Simulation summary

Compound & Symmetry & Functional & Phonon cutoff energy [meV] \\
\hline
Cu$_2$RhZr & I4/mmm & DFT-r2SCAN & 30 \\
Nb7Ru6B8 & P6/m & DFT-r2SCAN & 85 \\
Pb$_3$Sr$_2$ & P4/mbm & DFT-r2SCAN & 16 \\
AlTi$_3$C$_2$ & P6$_3$/mmc & DFT-r2SCAN & 88 \\
TiP-type ZrAs & P6$_3$/mmc & DFT-r2SCAN & 33 \\